[PBE] hcp Sc [P63/mmc]: volume of the conventional unit cell = 49.30 Å³, number of atoms in the cell = 2
[r2SCAN+rVV10] C8HS [P1, no. 1]: conventional cell volume = 215.2 Å³, number of formula units Z = 2, volume per atom = 10.76 Å³
[HSE06] CoFeMn2C4 [I-4, no. 82] (remark: doubtful): volume of the unit cell (Z = 2) = 164.8 Å³
[r2SCAN] ZnEu2Ge3 [P6_3/mmc, no. 194]: unit cell volume (Z = 2) = 277.1 Å³
[PBEsol] RbAsSe3 [Immm, no. 71]: unit cell volume = 602.2 Å³, number of atoms in the cell = 20
[PET-OMat-S (machine-learned potential)] Ga2La [P6/mmm, no. 191]: cell volume (Z = 1) = 72.44 Å³, volume per atom = 24.15 Å³
[r2SCAN] Sc2Mg2N2SO [I4/mmm, no. 139]: unit cell volume (Z = 2) = 197.7 Å³, volume per atom = 12.36 Å³
[LDA] Ag3SiP7 [P2_1/m, no. 11]: unit cell volume = 392.7 Å³, number of atoms in the cell = 22, volume per atom = 17.85 Å³
[AM05] SiSn [P-4m2, no. 115]: unit-cell volume = 215.7 Å³, number of formula units Z = 4
[r2SCAN] SnLi [P4/mmm, no. 123]: unit cell volume = 41.40 Å³, number of formula units Z = 1, volume per atom = 20.70 Å³
[r2SCAN] ScTiCo2 [Fm-3m]: volume of the conventional unit cell (Z = 4) = 229.6 Å³
[PBE] Ni2ScLiO4 [P4/mmm, no. 123]: volume of the conventional unit cell (Z = 1) = 80.61 Å³